DFT results

ZrIr (#221), on the r2SCAN structure
functional: RPA
binding energy per atom relative to free atoms: 7.42 eV/atom

LaYRh2 (P4/mmm)
functional: r²SCAN
ε′(633 nm): -2.6
absorptive part ε_2 of the complex permittivity for 633 nm light: 13

CaAg2P4O12 (#125), at 600 K
functional: r²SCAN
lattice contribution to the thermal conductivity parallel to a: 1.2 W/mK
b-axis lattice thermal conductivity: 1.2 W/mK
lattice thermal conductivity along the c axis: 1.1 W/mK

Ge13Te52S35 glass
functional: r²SCAN+rVV10
remark: a learned potential made the glass
static dielectric constant ε_0: 23.1

Ti6Mn3Al2Tl (#65)
functional: GGA-PBEsol
lowest zone-center optical phonon frequency (negative if imaginary): 96.80 cm⁻¹

CaMn(SeO4)2 (#119)
functional: r²SCAN+U
elastic tensor component C11: 133 GPa
elastic tensor component C12: 25.5 GPa
elastic tensor component C13: 62.2 GPa
elastic tensor component C33: 215 GPa
elastic tensor component C44: 39.4 GPa
elastic tensor component C66: 11.1 GPa

Cs3MoF8 (#121)
functional: r²SCAN+U
magnetic polarization J: 0.051 T

Zr5Zn4In (#123)
functional: r²SCAN
DOS(E_F): 0.41 per eV per atom

Mg4Pt5Al (#123)
functional: r²SCAN
DOS(E_F): 0.26 per eV per atom

ordered Hg0.75Zn0.25Se (#38), +0.5% biaxial strain in the (100) plane
functional: Stillinger-Weber (force field)
elastic strain energy: 0.377 meV atom⁻¹
mean biaxial stress (tension positive): 0.453 GPa

C9H6FNO3S (P-1)
functional: r²SCAN+rVV10
elastic tensor component C11: 19.5 GPa
elastic tensor component C12: 9.5 GPa
elastic tensor component C13: 7.1 GPa
elastic tensor component C22: 15.6 GPa
elastic tensor component C23: 9.1 GPa
elastic tensor component C33: 49.3 GPa

Rb2NaLuI6 (#225)
functional: r²SCAN+rVV10
E_above_hull: 41 meV atom⁻¹
atomisation energy per atom: 3.18 eV/atom
density: 4.38 g/cm3
formation energy with SOC: -1.556 eV/atom

CaAgSI (#166)
functional: PET-OMat-S+D3(BJ) (machine-learned potential)
lowest zone-center optical phonon frequency (negative if imaginary): 33.84 cm⁻¹

Ca2MgSn8 (P4/mmm), 119Sn Mössbauer spectrum
functional: r²SCAN
mean isomer shift δ with respect to CaSnO3 or SnO2: 2.58 mm/s

TlSbP2S6 (#4), hole self-trapping
functional: r²SCAN+rVV10
trapping energy E_trap: 0.09 eV
level energy relative to the VBM (E − E_VBM): 0.54 eV
lattice deformation energy: 0.45 eV

CsGaVF6 (#149)
functional: r²SCAN+U
Ga–F nearest-neighbor distance: 1.90 Å
V–F nearest-neighbor distance: 2.09 Å
Cs–F nearest-neighbor distance: 2.98 Å